Simulation summary

C12H8Cl2N4Ni (space group P21/c), (001) surface, ending in N over C by r2SCAN+rVV10 => sphere-integrated magnetic moment of the topmost nickel atoms 1.59 μ_B
(0 0 1) MnCo2 surface (space group Cmcm), MnCo2-terminated, with MnCo2 beneath by r²SCAN => sphere-integrated magnetic moment of the topmost manganese atoms 3.76 μ_B, sphere-integrated magnetic moment of the topmost cobalt atoms 1.98 μ_B
Gd(SO4)(OH) (space group P21/c), (0 0 1) surface plane, O-terminated, with H, 2 O and S beneath by r²SCAN => sphere-integrated magnetic moment of the topmost gadolinium atoms 6.88 μ_B
(0 1 0) BaMn3(PO4)3 surface (space group Imma), terminated by half a plane of O, with half a plane of BaPO2, half a plane of O and MnO2 beneath by r²SCAN => sphere-integrated magnetic moment of the topmost manganese atoms 3.89 μ_B